First-principles data

We ran r²SCAN on tetragonal Be₂AlB₂ in I4/mmm and found that its magnetization M is 0.00 μ_B/atom.

We ran PBE on trigonal KAuGeH in P3m1 and found that its magnetization M is 0.00 μ_B/atom.